Computed values

PET-MAD-S 1.6 (machine-learned potential) run on W2VSi2C5 (P3m1) (remark: without LO-TO splitting) finished: highest phonon wavenumber at q = 0 (without LO–TO splitting) = 777 cm⁻¹